Computed values

Li2SnCl6 [P-31c, No. 163] | r²SCAN | net Bader charge of chlorine -0.67 e